DFT results

According to r2SCAN + SOC, ErPdP (Pnma, no. 62) (remark: The undoped crystal's own electrons and holes change the coefficient by 10 μV/K or more up to 10¹⁹ per cm³ at 300 K, up to 10²⁰ at 600 K and up to 10²⁰ at 900 K, and the second set's often at heavier doping and lower temperature too. Those values, of which some even have their sign reversed, hang on the overlap, and on giving electrons and holes the same relaxation time. r2SCAN can close a real gap. In the DFT code and without spin-orbit coupling, HSE06 gives these bands no gap) has a ratio of electrical conductivity to relaxation time at 300 K without doping of 4.1 ×10¹⁸ per Ω m s, a ratio of electrical conductivity to relaxation time at 600 K without doping of 9.4 ×10¹⁸ per Ω m s and a ratio of electrical conductivity to relaxation time at 900 K without doping of 15 ×10¹⁸ per Ω m s.

According to r2SCAN + SOC, Ba2Pb (Pnma) (remark: The undoped crystal's own electrons and holes change the coefficient by 10 μV/K or more up to 10¹⁸ per cm³ at 300 K, up to 10¹⁹ at 600 K and up to 10²⁰ at 900 K, and the second set's often at heavier doping and lower temperature too. Those values, of which some even have their sign reversed, hang on the gap, and on giving electrons and holes the same relaxation time. r2SCAN usually makes a gap too narrow) has a ratio of electrical conductivity to relaxation time at 300 K without doping of 0.052 ×10¹⁸ per Ω m s, a ratio of electrical conductivity to relaxation time at 600 K without doping of 0.64 ×10¹⁸ per Ω m s and a ratio of electrical conductivity to relaxation time at 900 K without doping of 1.9 ×10¹⁸ per Ω m s.

At the r2SCAN + SOC level, low-temperature Ru2Ge3 (remark: The undoped crystal's own electrons and holes change the coefficient by 10 μV/K or more up to 10¹⁸ per cm³ at 600 K and up to 10¹⁹ at 900 K, and the second set's often at heavier doping and lower temperature too. Those values hang on the gap, and on giving electrons and holes the same relaxation time. In the DFT code and without spin-orbit coupling, HSE06 gives these bands a gap of 0.87 eV) shows a ratio of electrical conductivity to relaxation time at 300 K without doping of 0.00010 ×10¹⁸ per Ω m s, a ratio of electrical conductivity to relaxation time at 600 K without doping of 0.045 ×10¹⁸ per Ω m s and a ratio of electrical conductivity to relaxation time at 900 K without doping of 0.39 ×10¹⁸ per Ω m s.

At the HSE06 + SOC level, Ba2AlTe4 (P21/m, no. 11) shows an intrinsic σ/τ along the most conductive axis at 300 K of 600 ×10¹⁸ per Ω m s, an intrinsic σ/τ along the most conductive axis at 600 K of 590 ×10¹⁸ per Ω m s, an intrinsic σ/τ along the most conductive axis at 900 K of 590 ×10¹⁸ per Ω m s, an undoped conductivity-to-relaxation-time ratio in the second most conductive principal direction at 300 K of 0.15 ×10¹⁸ per Ω m s, an undoped conductivity-to-relaxation-time ratio in the second most conductive principal direction at 600 K of 0.15 ×10¹⁸ per Ω m s and an undoped conductivity-to-relaxation-time ratio in the second most conductive principal direction at 900 K of 0.15 ×10¹⁸ per Ω m s.

According to HSE06 + SOC, lead monotelluride (P63/mmc, no. 194) has a ratio of electrical conductivity to relaxation time at 300 K without doping of 9.4 ×10¹⁸ per Ω m s, a ratio of electrical conductivity to relaxation time at 600 K without doping of 14 ×10¹⁸ per Ω m s and a ratio of electrical conductivity to relaxation time at 900 K without doping of 21 ×10¹⁸ per Ω m s.

According to r2SCAN + SOC, Ag2InGaTe4 (I-42m) (remark: The undoped crystal's own electrons and holes change the coefficient by 10 μV/K or more up to 10¹⁸ per cm³ at 300 K, up to 10¹⁹ at 600 K and up to 10²⁰ at 900 K, and the second set's often at heavier doping and lower temperature too. Those values, of which some even have their sign reversed, hang on the gap, and on giving electrons and holes the same relaxation time. r2SCAN usually makes a gap too narrow. HSE06 gives these bands a gap of 0.43 eV) has a ratio of electrical conductivity to relaxation time at 300 K without doping of 0.16 ×10¹⁸ per Ω m s, a ratio of electrical conductivity to relaxation time at 600 K without doping of 0.76 ×10¹⁸ per Ω m s and a ratio of electrical conductivity to relaxation time at 900 K without doping of 2.0 ×10¹⁸ per Ω m s.

According to HSE06 + SOC, Ge3As2Se6 (R-3m, no. 166) has a ratio of electrical conductivity to relaxation time at 300 K without doping of 0.00025 ×10¹⁸ per Ω m s, a ratio of electrical conductivity to relaxation time at 600 K without doping of 0.076 ×10¹⁸ per Ω m s and a ratio of electrical conductivity to relaxation time at 900 K without doping of 0.62 ×10¹⁸ per Ω m s.

According to HSE06 + SOC, Zr2NiP2 (P63/mmc) has an intrinsic a-axis conductivity normalised by the relaxation time τ at 300 K of 140 ×10¹⁸ per Ω m s, an intrinsic a-axis conductivity normalised by the relaxation time τ at 600 K of 140 ×10¹⁸ per Ω m s, an intrinsic a-axis conductivity normalised by the relaxation time τ at 900 K of 150 ×10¹⁸ per Ω m s, a ratio of c-axis electrical conductivity to relaxation time at 300 K without doping of 130 ×10¹⁸ per Ω m s, a ratio of c-axis electrical conductivity to relaxation time at 600 K without doping of 130 ×10¹⁸ per Ω m s and a ratio of c-axis electrical conductivity to relaxation time at 900 K without doping of 140 ×10¹⁸ per Ω m s.

At the r2SCAN + SOC level, Ba3Sb2P (P-62m) (remark: The undoped crystal's own electrons and holes change the coefficient by 10 μV/K or more up to 10¹⁹ per cm³ at 600 K and up to 10²⁰ at 900 K, and the second set's often at heavier doping and lower temperature too. Those values, of which some even have their sign reversed, hang on the gap, and on giving electrons and holes the same relaxation time. r2SCAN usually makes a gap too narrow. HSE06 gives these bands a gap of 0.62 eV) shows a ratio of electrical conductivity to relaxation time at 300 K without doping of 0.0012 ×10¹⁸ per Ω m s, a ratio of electrical conductivity to relaxation time at 600 K without doping of 0.16 ×10¹⁸ per Ω m s and a ratio of electrical conductivity to relaxation time at 900 K without doping of 1.1 ×10¹⁸ per Ω m s.

At the r2SCAN + SOC level, Cu2GeO3 (Imm2) (remark: The undoped crystal's own electrons and holes change the coefficient by 10 μV/K or more up to 10²⁰ per cm³ at 300 K, up to 10²¹ at 600 K and up to 10²¹ at 900 K, and the second set's often at heavier doping and lower temperature too. Those values, of which some even have their sign reversed, hang on the gap, and on giving electrons and holes the same relaxation time. r2SCAN can close a real gap. HSE06 gives these bands a gap of 1.30 eV) shows an intrinsic a-axis conductivity normalised by the relaxation time τ at 300 K of 2.6 ×10¹⁸ per Ω m s, an intrinsic a-axis conductivity normalised by the relaxation time τ at 600 K of 6.3 ×10¹⁸ per Ω m s, an intrinsic a-axis conductivity normalised by the relaxation time τ at 900 K of 11 ×10¹⁸ per Ω m s, an undoped electrical conductivity over relaxation time along the b axis at 300 K of 1.2 ×10¹⁸ per Ω m s, an undoped electrical conductivity over relaxation time along the b axis at 600 K of 3.4 ×10¹⁸ per Ω m s and an undoped electrical conductivity over relaxation time along the b axis at 900 K of 6.6 ×10¹⁸ per Ω m s.

According to HSE06 + SOC, AuSn2As3 (Cc, no. 9) has a ratio of electrical conductivity to relaxation time at 300 K without doping of 8.7 ×10¹⁸ per Ω m s, a ratio of electrical conductivity to relaxation time at 600 K without doping of 14 ×10¹⁸ per Ω m s and a ratio of electrical conductivity to relaxation time at 900 K without doping of 20 ×10¹⁸ per Ω m s.

According to r2SCAN + SOC, β-moly disilicide (remark: The undoped crystal's own electrons and holes change the coefficient by 10 μV/K or more up to 10¹⁹ per cm³ at 300 K, up to 10²⁰ at 600 K and up to 10²⁰ at 900 K, and the second set's often at heavier doping and lower temperature too. Those values hang on the gap, and on giving electrons and holes the same relaxation time. HSE06 gives these bands a gap of 0.54 eV) has a ratio of electrical conductivity to relaxation time at 300 K without doping of 0.14 ×10¹⁸ per Ω m s, a ratio of electrical conductivity to relaxation time at 600 K without doping of 1.6 ×10¹⁸ per Ω m s and a ratio of electrical conductivity to relaxation time at 900 K without doping of 4.6 ×10¹⁸ per Ω m s.

According to r2SCAN + SOC, BiTeS (C2/m, no. 12) (remark: The undoped crystal's own electrons and holes change the coefficient by 10 μV/K or more up to 10²⁰ per cm³ at 300 K, up to 10²⁰ at 600 K and up to 10²¹ at 900 K, and the second set's often at heavier doping and lower temperature too. Those values, of which some even have their sign reversed, hang on the overlap, and on giving electrons and holes the same relaxation time. r2SCAN can close a real gap. HSE06 gives these bands no gap) has a smallest principal value of intrinsic σ/τ at 300 K of 4.3 ×10¹⁸ per Ω m s, a smallest principal value of intrinsic σ/τ at 600 K of 4.9 ×10¹⁸ per Ω m s and a smallest principal value of intrinsic σ/τ at 900 K of 5.5 ×10¹⁸ per Ω m s.

According to r2SCAN + SOC, NbO2 (P21/c) (remark: The undoped crystal's own electrons and holes change the coefficient by 10 μV/K or more up to 10¹⁸ per cm³ at 300 K, up to 10²⁰ at 600 K and up to 10²¹ at 900 K, and the second set's often at heavier doping and lower temperature too. Those values, of which some even have their sign reversed, hang on the gap, and on giving electrons and holes the same relaxation time. r2SCAN usually makes a gap too narrow. HSE06 gives these bands a gap of 0.99 eV) has a ratio of electrical conductivity to relaxation time at 300 K without doping of 0.0070 ×10¹⁸ per Ω m s, a ratio of electrical conductivity to relaxation time at 600 K without doping of 0.56 ×10¹⁸ per Ω m s and a ratio of electrical conductivity to relaxation time at 900 K without doping of 2.5 ×10¹⁸ per Ω m s.

At the HSE06 + SOC level, NiPt2Se6 (C2/m, no. 12) shows an intrinsic σ/τ along the most conductive axis at 300 K of 0.55 ×10¹⁸ per Ω m s, an intrinsic σ/τ along the most conductive axis at 600 K of 4.2 ×10¹⁸ per Ω m s, an intrinsic σ/τ along the most conductive axis at 900 K of 9.6 ×10¹⁸ per Ω m s, an undoped conductivity-to-relaxation-time ratio in the second most conductive principal direction at 300 K of 0.32 ×10¹⁸ per Ω m s, an undoped conductivity-to-relaxation-time ratio in the second most conductive principal direction at 600 K of 3.3 ×10¹⁸ per Ω m s and an undoped conductivity-to-relaxation-time ratio in the second most conductive principal direction at 900 K of 8.8 ×10¹⁸ per Ω m s.

According to HSE06 + SOC, Ti2Ni2AlSb (I-42d) has a ratio of electrical conductivity to relaxation time at 600 K without doping of 0.0095 ×10¹⁸ per Ω m s and a ratio of electrical conductivity to relaxation time at 900 K without doping of 0.21 ×10¹⁸ per Ω m s.

According to HSE06 + SOC, rhenium nitride tetrachloride (I4, no. 79) has an intrinsic a-axis conductivity normalised by the relaxation time τ at 900 K of 0.00014 ×10¹⁸ per Ω m s and a ratio of c-axis electrical conductivity to relaxation time at 900 K without doping of 4.6e-05 ×10¹⁸ per Ω m s.

According to r2SCAN + SOC, Cs2YbCl4 (I4/mmm) (remark: The undoped crystal's own electrons and holes change the coefficient by 10 μV/K or more up to 10¹⁹ per cm³ at 300 K, up to 10²¹ at 600 K and up to 10²¹ at 900 K, and the second set's often at heavier doping and lower temperature too. Those values, of which some even have their sign reversed, hang on the gap, and on giving electrons and holes the same relaxation time. r2SCAN usually makes a gap too narrow; The holes are so heavy that they may hop rather than move in bands, which the calculation assumes) has an intrinsic a-axis conductivity normalised by the relaxation time τ at 300 K of 0.024 ×10¹⁸ per Ω m s, an intrinsic a-axis conductivity normalised by the relaxation time τ at 600 K of 1.1 ×10¹⁸ per Ω m s, an intrinsic a-axis conductivity normalised by the relaxation time τ at 900 K of 4.6 ×10¹⁸ per Ω m s, a ratio of c-axis electrical conductivity to relaxation time at 600 K without doping of 0.98 ×10¹⁸ per Ω m s and a ratio of c-axis electrical conductivity to relaxation time at 900 K without doping of 3.3 ×10¹⁸ per Ω m s.

At the HSE06 + SOC level, BaInGeF (P4/nmm, no. 129) shows a ratio of electrical conductivity to relaxation time at 300 K without doping of 100 ×10¹⁸ per Ω m s, a ratio of electrical conductivity to relaxation time at 600 K without doping of 110 ×10¹⁸ per Ω m s and a ratio of electrical conductivity to relaxation time at 900 K without doping of 110 ×10¹⁸ per Ω m s.

At the HSE06 + SOC level, Li2Sb (P-62c) shows a ratio of electrical conductivity to relaxation time at 300 K without doping of 270 ×10¹⁸ per Ω m s, a ratio of electrical conductivity to relaxation time at 600 K without doping of 250 ×10¹⁸ per Ω m s and a ratio of electrical conductivity to relaxation time at 900 K without doping of 240 ×10¹⁸ per Ω m s.

At the HSE06 + SOC level, AgZnGaSe3 (Cm) shows a ratio of electrical conductivity to relaxation time at 900 K without doping of 0.0064 ×10¹⁸ per Ω m s.

At the r2SCAN + SOC level, ordered Mg0.125Zn0.875O (P3m1, no. 156) shows an intrinsic a-axis conductivity normalised by the relaxation time τ at 900 K of 0.00070 ×10¹⁸ per Ω m s and a ratio of c-axis electrical conductivity to relaxation time at 900 K without doping of 0.00068 ×10¹⁸ per Ω m s.

At the HSE06 + SOC level, CdSnSbAs (I212121, no. 24) shows a ratio of c-axis electrical conductivity to relaxation time at 300 K without doping of 0.38 ×10¹⁸ per Ω m s, a ratio of c-axis electrical conductivity to relaxation time at 600 K without doping of 1.0 ×10¹⁸ per Ω m s and a ratio of c-axis electrical conductivity to relaxation time at 900 K without doping of 2.0 ×10¹⁸ per Ω m s.

According to r2SCAN + SOC, Bi3AsS6 (P21/m, no. 11) (remark: The undoped crystal's own electrons and holes change the coefficient by 10 μV/K or more up to 10¹⁸ per cm³ at 600 K and up to 10²⁰ at 900 K, and the second set's often at heavier doping and lower temperature too. Those values, of which some even have their sign reversed, hang on the gap, and on giving electrons and holes the same relaxation time. r2SCAN usually makes a gap too narrow. HSE06 gives these bands a gap of 0.95 eV) has a ratio of electrical conductivity to relaxation time at 600 K without doping of 0.028 ×10¹⁸ per Ω m s and a ratio of electrical conductivity to relaxation time at 900 K without doping of 0.30 ×10¹⁸ per Ω m s.